At the r²SCAN level, monoclinic CrHf$_{31}$N$_{16}$ (Pm) shows a bulk modulus of 195 GPa.